Simulation summary

## MgPb2S2Se [I4/mmm]
GGA-PBEsol results
remark: doubtful
conduction-band effective mass: 0.24 m_e

## CsCl-type CsI
GGA-PBEsol results
conduction-band effective mass: 0.27 m_e
expt.: electron mass = 0.96 m_e (CsCl type, polaron mass)

## ordered CuIn0.5Ga0.5O2 [P-3m1], at 12 GPa
GGA-PBE results
conduction-band effective mass: 0.46 m_e

## ZnTe [F-43m], -3.6% biaxial strain parallel to (001)
LAK results
conduction-band effective mass: 0.12 m_e
expt.: unstrained ZnTe (F-43m): electron mass = 0.124 m_e

## CdZn2SSe2 [I-4m2], on the lattice of MgZn2SSe2
mBJ results
conduction-band effective mass: 0.21 m_e

## ordered Mg0.75Hg0.25Se [P-43m]
GGA-PBEsol results
conduction-band effective mass: 0.13 m_e

## ordered Cd0.25Mg0.75S0.75Se0.25 [R3m]
GGA-PBEsol results
conduction-band effective mass: 0.21 m_e

## NaNO2 [Imm2], -1% biaxial strain parallel to (010)
r²SCAN results
remark: doubtful
conduction-band effective mass: 2.58 m_e

## LiNi2CrO4 [P2/m]
r2SCAN+U results
conduction-band effective mass: 1.12 m_e

## InGaS3 [R3m]
r²SCAN results
conduction-band effective mass: 0.21 m_e

## Li2ZnSiSe4 [Pc]
r²SCAN results
conduction-band effective mass: 0.82 m_e

## ordered Mg0.5Zn0.5Se [P3m1]
revTPSS results
conduction-band effective mass: 0.14 m_e

## zinc-blende BP [F-43m]
GGA-PBE results
conduction-band effective mass: 0.31 m_e
expt.: electron mass = 0.67 m_e (zincblende, 300 K)

## InGa3P4 [P-4m2]
r2SCAN+D3(BJ) results
remark: doubtful
conduction-band effective mass: 0.21 m_e

## GaBPSb [P3m1], +3% biaxial strain in the (0001) plane, other dimensions held
GGA-PBEsol results
conduction-band effective mass: 0.27 m_e

## Ga2OSe2 [P-3m1]
r2SCAN+rVV10 results
conduction-band effective mass: 0.18 m_e

## SnSi7 [I-42m]
r2SCAN+rVV10 results
conduction-band effective mass: 0.26 m_e

## GeHf2O6 [C2]
PW91 results
conduction-band effective mass: 0.60 m_e

## Ba3MgS4 [Pm-3m]
GGA-PBE results
conduction-band effective mass: 0.17 m_e

## Sr2ZnTeO6 [Fm-3m]
r²SCAN results
conduction-band effective mass: 0.28 m_e

## ordered In0.25Al0.75Sb [I-42m]
r2SCAN+rVV10 results
conduction-band effective mass: 0.35 m_e

## Al3BN4 [Cm]
GGA-PBEsol results
conduction-band effective mass: 0.46 m_e

## zinc-blende Si0.5Ge0.5
GGA-PBEsol results
conduction-band effective mass: 0.26 m_e

## Hf2TiSiO8 [I-4m2]
GGA-PBEsol results
conduction-band effective mass: 1.68 m_e

## Pb2ZrSnS6 [Cm]
r²SCAN results
conduction-band effective mass: 0.93 m_e

## inverse perovskite K3AuO, -1.5% (001) biaxial strain, out-of-plane dimension fixed
GGA-PBEsol results
remark: doubtful
conduction-band effective mass: 0.33 m_e

## PbSi3C4 [Cm], constrained to the SnSi3C4 lattice
GFN1-xTB (tight binding) results
conduction-band effective mass: 0.50 m_e

## cubic InP [F-43m]
WC results
conduction-band effective mass: 0.04 m_e
expt.: electron mass = 0.077 m_e (at Γ)

## ordered Ga0.25Al0.75N [P3m1]
mBJ results
conduction-band effective mass: 0.32 m_e

## cubic BAs [F-43m], +2.4% biaxial strain in the (001) plane, other dimensions held
LDA results
conduction-band effective mass: 0.31 m_e

## GaBP2 [R3m]
r²SCAN results
conduction-band effective mass: 0.31 m_e

## ceria (CeO2) [Fm-3m]
r²SCAN results
remark: doubtful
conduction-band effective mass: 3.43 m_e